First-principles data

ZnTeO$_4$ in P2/c, at 8 GPa
functional: PET-OMat-S+D3(BJ) (machine-learned potential)
remark: without LO-TO splitting
highest-frequency Γ mode without LO–TO splitting: 792 cm⁻¹